First-principles data

We ran r²SCAN on RuIr6Ga (P4/mmm) and found that its mean Bader basin volume (Ru) is 12.2 Å³, its mean Bader basin volume (Ir) is 15.1 Å³ and its mean Bader basin volume (Ga) is 9.8 Å³.
We ran r²SCAN on Pt₃CoY₂Si₄ (P4̄m2) and found that its mean Bader basin volume (Y) is 14.7 Å³, its mean Bader basin volume (Co) is 14.1 Å³, its mean Bader basin volume (Pt) is 24.9 Å³ and its mean Bader basin volume (Si) is 12.1 Å³.
When CuPdLaSb₂ (P4/nmm) is calculated with r²SCAN, the mean Bader basin volume (La) is 23.4 Å³, the mean Bader basin volume (Pd) is 20.4 Å³, the mean Bader basin volume (Cu) is 15.8 Å³ and the mean Bader basin volume (Sb) is 26.3 Å³.
We ran r²SCAN on Y3Sc4S8 (C2/m) and found that its mean Bader basin volume (Y) is 14.3 Å³, its mean Bader basin volume (Sc) is 11.1 Å³ and its mean Bader basin volume (S) is 27.5 Å³.
We ran r²SCAN+rVV10 on CdHgTlCl₅ (C2/c) and found that its mean Bader basin volume (Tl) is 31.4 Å³, its mean Bader basin volume (Hg) is 24.6 Å³, its mean Bader basin volume (Cd) is 16.0 Å³ and its mean Bader basin volume (Cl) is 30.5 Å³.
When ordered NiSb₀.₅As₁.₅ (Pm) is calculated with r²SCAN, the mean Bader basin volume (Ni) is 12.2 Å³, the mean Bader basin volume (Sb) is 21.8 Å³ and the mean Bader basin volume (As) is 19.5 Å³.
When Ir₄BiS₈ (C2/m) is calculated with r²SCAN, the mean Bader basin volume (Bi) is 27.5 Å³, the mean Bader basin volume (Ir) is 15.5 Å³ and the mean Bader basin volume (S) is 18.4 Å³.
We ran r²SCAN on Sc₂Se₂O₁₀Te (P2₁/c) and found that its mean Bader basin volume (Sc) is 8.6 Å³, its mean Bader basin volume (Te) is 20.5 Å³, its mean Bader basin volume (Se) is 12.4 Å³ and its mean Bader basin volume (O) is 15.8 Å³.